DFT results

| Crystal | Symmetry | Case | Theory | VBM depth below vacuum [eV] |
|---|---|---|---|---|
| CdSiPAs | No. 9 | (010) surface plane, 8.1 Å thick layer | HSE06 | 5.6 |
| WMo3Se4S4 | No. 156 | (0001) surface plane, S-terminated, with W, S and Se beneath, from the bulk band edges | HSE06 | 5.5 |
| thortveitite-type manganous pyrophosphate | - | (010) surface plane, Mn-terminated, with 2 O beneath, from the bulk band edges | r²SCAN+U | 5.8 |
| CuMnCrO4 | No. 74 | (001) surface plane, Cu-terminated, with 2 O beneath, from the bulk band edges | HSE06 | 5.2 |
| ordered Cd0.25Zn0.75S | No. 215 | (210) surface plane, terminated by Cd (out of CdZn), with S, a half-occupied layer of Zn and S beneath, from the bulk band edges | r2SCAN | 5.7 |
| Hg2Cd2ZnSe5 | No. 119 | (100) surface plane, Hg2Cd2ZnSe5-terminated, with Hg2Cd2ZnSe5 beneath, from the bulk band edges | HSE06 | 5.9 |
| RbSO2F (rubidium fluorosulfite) | No. 11 | (11-1) surface plane, O-terminated, with SF beneath, from the bulk band edges | HSE06 | 7.2 |
| orthorhombic distrontium silicide | - | (100) surface plane, Sr-terminated, with Sr and 2 Si beneath, from the bulk band edges | r2SCAN | 2.2 |